Computed values

According to r2SCAN, KYCu2O4 [P4/mmm, tetragonal] has a r2SCAN harmonic volumetric specific heat at 298 K of 2.66 MJ/(m³·K).